Simulation summary

formula & symmetry & theory & result \\
\hline
Y$_4$AsTe$_3$ & I4/mmm & r2SCAN+rVV10 & average QTAIM charge of Y 1.67 e; average QTAIM charge of As -2.02 e; average QTAIM charge of Te -1.56 e \\
Fe$_5$Nb$_2$SiB$_2$ & P4/mbm & r²SCAN & principal component of the electric field gradient at the boron site 0.04 ×10²¹ V/m²; B quadrupolar asymmetry parameter η$_Q$ 0.75; unsigned quadrupole coupling constant (QCC) of B 0.042 MHz; highest nuclear quadrupole resonance frequency of boron 0.023 MHz \\
AlGa$_2$Cu & P2$_1$/m & r²SCAN & 3p orbital population per Al atom (occupied states) 1.9; mean energy of the filled aluminum 3p states measured from the Fermi level -4.39 eV \\
CuMg$_3$Sc$_4$ & P4/mmm & r²SCAN & enthalpy of formation -0.08 eV per atom \\